BaF<sub>3</sub> (R-3m, rhombohedral)
functional: r2SCAN shifted to the HSE06 gap
long-wavelength refractive index: 1.95
ε<sub>∞</sub>: 3.79
n at 589 nm: 2.24
Δn (long-wavelength limit): 1.039
birefringence at 589 nm: 1.648
direct-transition absorption onset at α = 1 × 10⁴ cm⁻¹: 2.99 eV